First-principles data

BiNiSr2N (space group P4/mmm) / r2SCAN / EFG V_zz (Sr): 6.66 ×10²¹ V/m² / EFG asymmetry parameter η at the Sr site: 0.35 / Sr quadrupolar coupling constant C_Q (absolute value): 49.1 MHz / maximum strontium nuclear quadrupole resonance (NQR) frequency: 8.11 MHz / EFG V_zz (Ni): 0.02 ×10²¹ V/m² / EFG V_zz (Bi): 80.5 ×10²¹ V/m²
ordered Cd0.5Zn0.5S (space group P-4m2), P = 1 GPa / PET-OMat-S (machine-learned potential) / cell volume per atom: 22.7 Å3/atom
MgCu2Zn2 (space group R-3m) / r2SCAN / cell volume per atom: 13.7 Å3/atom
IrScBiO6 (space group P-31c), at a temperature of 300 K / r2SCAN / phonon frequency below which 50% of the heat is carried: 52 cm-1 / phonon frequency below which 90% of the heat is carried: 286 cm-1